First-principles data

At the PBE+U level, K4V2O5 [No. 15] shows a cell volume V (44 atoms) of 862.4 Å³ and a volume per atom of 19.60 Å³. According to HSE06+D3, Cs4Li3MgBiTe3 [No. 12] has a cell volume V (48 atoms) of 1584 Å³. According to DFT (r2SCAN), Cd3MgS2Te2 [No. 160] has a cell volume V (hexagonal axes) of 709.2 Å³ and a number of formula units Z of 3. According to DFT (r2SCAN), beta-K2SO4-type Cs2ZnCl4 has a cell volume V of 941.1 Å³ and a number of atoms in the cell of 28. At the r2SCAN-L level, CdGa2GeAs4 [No. 121] shows a cell volume V (16 atoms) of 388.7 Å³. At the r2SCAN+U level, VOF [Pmn21] shows a cell volume V (Z = 6) of 198.0 Å³. According to OFR2, PaCo3 [No. 221] has a cell volume V (Z = 1) of 53.28 Å³ and a volume per atom of 13.32 Å³. At the r2SCAN+D3(BJ) level, Hf2PtSe6 [No. 148] shows a cell volume V (hexagonal axes, 27 atoms) of 652.1 Å³. At the PET-OMat-S (machine-learned potential) level, Mn5Fe2Pt3 [P4/mmm] (remark: doubtful: it relaxed to a cell whose proportions differ from the given one's by over 8%) shows a cell volume V (10 atoms) of 136.4 Å³ and a volume per atom of 13.64 Å³. According to DFT (PBEsol), rock-salt RbF [No. 225] has a cell volume V (Z = 4) of 176.7 Å³. At the DFT (r2SCAN) level, PdCoNiAuIn6 [No. 6] shows a cell volume V of 193.1 Å³ and a number of formula units Z of 1. At the DFT (r2SCAN) level, hexagonal La2O3 [P-3m1] shows a cell volume V (Z = 1) of 81.88 Å³ and a volume per atom of 16.38 Å³. According to r2SCAN+rVV10, WOSCl [No. 12] has a cell volume V of 305.3 Å³, a number of atoms in the cell of 16 and a volume per atom of 19.08 Å³. According to DFT (PBEsol), Sn3Hf3P5N3 [P-6] has a cell volume V of 319.6 Å³ and a number of formula units Z of 1. At the DFT (PBEsol) level, YRuPdSi2 [I-4m2] shows a cell volume V (10 atoms) of 162.3 Å³. According to optB86b-vdW, CdZnSSe [Pmm2] has a cell volume V of 96.58 Å³, a number of formula units Z of 1 and a volume per atom of 24.14 Å³.